crystal	symmetry	case	method	remark	highest optical phonon frequency at Γ [cm-1]
Ca6PtAg	Amm2	uniaxial [010] strain of +1.5%	PET-OMAD-S (machine-learned potential)	without LO-TO splitting	195
CrFe2Ni9	P4/mmm	-	MEAM (force field)	without LO-TO splitting	299
Na3Al3Ga2N6	P-6	-	SevenNet-l3i5 (machine-learned potential)	without LO-TO splitting	661
TaNbWRu	P4mm	-	HSE	without LO-TO splitting	262
Pb2CdSnSe4	R3m	+1.6% strain along [0001], no Poisson relaxation	MACE-MPA-0 (machine-learned potential)	without LO-TO splitting	163
ordered Ga0.4Al0.6N	R3m	4 GPa	r²SCAN	without LO-TO splitting	871
In4NP2Bi	P3m1	-	GGA-PBEsol	without LO-TO splitting	506
BaYAuTe2Se	Cmcm	-	r²SCAN+rVV10	has imaginary modes; without LO-TO splitting	171